Computed values

| crystal | symmetry | case | theory | result |
|---|---|---|---|---|
| InAl4P4Sb | R3m | - | M08-HX | theoretical band gap E_g 2.9 eV |
| ordered HgSe₀.₂₅S₀.₇₅ | R3m | - | DFT (r2SCAN) | net spin moment 0.0 μB per atom |
| GeAs₂ (germanium diarsenide) | Pbam | As–Ge antisite pair, charge: 0 | r2SCAN+rVV10 | antisite pair formation energy (nearby sites) 0.67 eV |
| Sc5AlSb2 | I4/mcm | - | DFT (r2SCAN) | antimony 5p occupation number per atom 4.0; normalized first moment of the occupied Sb 5p projected density of states about E_F -3.41 eV |
| MoSi₂ (molybdenum disilicide) | P4/mmm | on the lattice of FeSi2 | MS2 | N(E) within ~0.2 eV of E_F 0.542 states/eV per atom; ⟨v_F⟩ 4.215 10⁵ m/s |
| C₁₁H₂₀N₂O | P2₁ | - | r2SCAN+rVV10 shifted to the HSE06 gap | threshold energy for direct absorption of 1 per micrometer 6.00 eV; theoretical absorption onset energy minus bandgap 0.01 eV; threshold energy for direct absorption of 10 per micrometer 6.16 eV; α_dir(589 nm) 0.00 per μm; theoretical maximum power conversion efficiency of a 0.5 μm thick solar cell from direct absorption 0.0 % |
| (11-20)-oriented CsReF₆ surface | R-3 | 8.0 Å film | DFT-PBEsol | maximum site-projected spin moment 1.046 Bohr magnetons |
| C₃H₃BrO₂ | Cmc2₁ | at 4 GPa | HSE06+BSE | median energy of optical transitions 7.792 eV |